Calculated properties

HSE12s predicts that Ga substituting for Zn (site 2 of 3) in Mg3Cd2Zn3Se8 (Pm) (1 in 6) (remark: doubtful) has a calculated widest gap near the Fermi level of 1.550 eV, a net spin moment of the cell of 0.500 μB and a largest spin moment on one atom of 0.087 μB.

DFT-r2SCAN gives A15 trivanadium silicide (Pm3̄n) (uniaxial strain ∥ [110]: -3%) a density of 5.914 g/cm³, a mean distance to the nearest neighbour of 2.368 Å, a shortest distance from Si to its first shell of neighbours of 2.586 Å, a longest distance from Si to its first shell of neighbours of 2.628 Å and a mean transverse strain of 1.147 %. As measured, unstrained V3Si (A15, Pm-3n) has a density of 5.67 g/cm³ (fast-neutron irradiated, hydrostatic weighing).